r²SCAN gives the lithium barium iron nitride LiBa2Fe2N3 (space group No. 15) a fraction of the positive contribution to thermal expansion canceled by modes with negative Grüneisen parameters at 300 K (r2SCAN) of 0.00 % and an orientationally averaged coefficient of linear thermal expansion αL at 300 K from fully quasiharmonic r²SCAN calculations of 13.1 10⁻⁶/K.